Simulation summary

ordered LaBeGe0.5Si0.5 (P6_3mc) by PBEsol → unit cell volume (12 atoms) 239.4 Å³
Ti3Re23Si3 (Cm) by r2SCAN → unit cell volume (58 atoms) 854.3 Å³
Li2ZrF6 (P-31m) by PBE → unit cell volume (Z = 1) 103.5 Å³
MnFeO2 (C2/m) by r2SCAN+U → unit cell volume (8 atoms) 84.56 Å³
AgBr (F-43m) by PET-OMAD-S (machine-learned potential) → unit cell volume (Z = 4) 231.6 Å³
Gd3Ni2 (P-4c2) by PBE → unit cell volume (Z = 4) 463.6 Å³
Ag by LAK → unit cell volume (4 atoms) 77.45 Å³
RbNbMoO6 (R3m) by PBE → unit cell volume (hexagonal axes) 392.9 Å³, number of formula units Z 3, volume per atom 14.55 Å³
Na8OI3Br3 (R-3m) by r2SCAN+rVV10 → unit cell volume (hexagonal axes) 1314 Å³, number of atoms in the cell 45
CsBe2GaF8 (R-3m) by r2SCAN → unit cell volume (hexagonal axes, Z = 3) 563.4 Å³, volume per atom 15.65 Å³
NaHoO2 (R-3m) by PBEsol → unit cell volume (hexagonal axes, Z = 3) 162.4 Å³
Li2CaSi (F-43m) by LDA → unit cell volume 294.5 Å³, number of formula units Z 4
K2AuBr2Cl2 (Cmmm) by MACE-MPA-0 (machine-learned potential) → unit cell volume (14 atoms) 474.7 Å³
B4PN3 (P-43m) by LDA → unit cell volume 56.96 Å³, number of formula units Z 1
BiSbS3 (Pmn21) by rVV10 → unit cell volume 516.0 Å³, number of formula units Z 4
HfWPt4 (Pmmm) by vdW-DF-cx → unit cell volume 94.94 Å³, number of atoms in the cell 6
Cu2ZnSiSe4 (Fmm2) by PBEsol → unit cell volume 666.0 Å³, number of atoms in the cell 32, volume per atom 20.81 Å³
Na3VB6O13 (P2_12_12_1) by BLYP (remark: it relaxed far from the starting structure) → unit cell volume (Z = 4) 1066 Å³, volume per atom 11.59 Å³
Fe2Pt3Mn2 (C2/m) by HSE06 (remark: not the ground state) → unit cell volume (Z = 2) 208.6 Å³, volume per atom 14.90 Å³
1T-CrS2 by r2SCAN+rVV10 → unit cell volume (Z = 1) 51.69 Å³
Pd5InP (P4/mmm) by r2SCAN → unit cell volume 108.5 Å³, number of formula units Z 1
ErZr2Sn (Cmcm) by r2SCAN → unit cell volume (16 atoms) 379.8 Å³, volume per atom 23.74 Å³
IrAlO4 (Cmmm) by r2SCAN → unit cell volume (12 atoms) 117.9 Å³, volume per atom 9.826 Å³
MgGaSn2 (P4/mmm) by r2SCAN → unit cell volume (4 atoms) 93.32 Å³
ordered AgGaS1.5Te0.5 (P3m1) by rVV10 → unit cell volume (8 atoms) 198.3 Å³
CsKSn2 (C2/c) by r2SCAN → unit cell volume 1454 Å³, number of formula units Z 8, volume per atom 45.45 Å³
Cu by GFN1-xTB (tight binding) → unit cell volume 55.92 Å³, number of atoms in the cell 4, volume per atom 13.98 Å³
TaCu3 (P-6m2) by TM → unit cell volume 53.52 Å³, number of atoms in the cell 4
O (Cmcm) by HSE06+D3 → unit cell volume 98.81 Å³, number of atoms in the cell 8, volume per atom 12.35 Å³
MgScAlSe4 (Imma) by r2SCAN → unit cell volume (28 atoms) 651.8 Å³
Zr2Ti2Pt3Si5 (C2) by r2SCAN → unit cell volume 388.7 Å³, number of atoms in the cell 24
CoIr3Pt8 (C2/m) by MACE-MPA-0 (machine-learned potential) → unit cell volume (Z = 2) 359.1 Å³